DFT results

[PBEsol] AgLiSc2Te4 [Ima2]: unit cell volume = 817.2 Å³, number of atoms in the cell = 32
[PBE] BaO6SrZr2 [Pmm2]: unit cell volume = 148.9 Å³, number of formula units Z = 1, volume per atom = 14.89 Å³
[r2SCAN] BaFe8S32Sc15 [R-3m]: unit cell volume (hexagonal axes, 168 atoms) = 3545 Å³
[PBE0] metaboric acid (HBO2) [Cc]: unit cell volume (Z = 4) = 111.8 Å³, volume per atom = 6.990 Å³
[r2SCAN] Al7AuO48W12 [P1]: unit cell volume = 1051 Å³, number of atoms in the cell = 68, volume per atom = 15.46 Å³
[r2SCAN+rVV10] Ge2Sc2Te5 [Cm]: unit cell volume (Z = 12) = 3084 Å³, volume per atom = 28.56 Å³
[PBE+D3] CaF4Mg [Cmcm]: unit cell volume (Z = 4) = 323.8 Å³
[AM05] lithium osmate (LiOsO3) [R-3c]: unit cell volume (hexagonal axes) = 292.6 Å³, number of atoms in the cell = 30
[r2SCAN] Hf5Sn2 [Cmcm]: unit cell volume = 627.5 Å³, number of atoms in the cell = 28, volume per atom = 22.41 Å³
[PET-OMAD-S (machine-learned potential)] Ta2WTi [F-43m]: unit cell volume = 266.3 Å³, number of atoms in the cell = 16
[PBEsol] Ba3NP [P63/mmc]: unit cell volume (10 atoms) = 281.9 Å³
[r2SCAN+rVV10] AuBiLi2 [F-43m]: unit cell volume (Z = 4) = 301.6 Å³
[mBEEF] B2Fe2Hf [I4/mmm]: unit cell volume (10 atoms) = 102.0 Å³, volume per atom = 10.20 Å³
[PBEsol] Ca3TiO5 [I4/mcm]: unit cell volume (36 atoms) = 465.5 Å³
[rev-vdW-DF2] BN2Sb [P-3m1]: unit cell volume = 112.4 Å³, number of atoms in the cell = 8
[PBEsol] CrInTe4 [P2/m]: unit cell volume = 163.1 Å³, number of formula units Z = 1, volume per atom = 27.18 Å³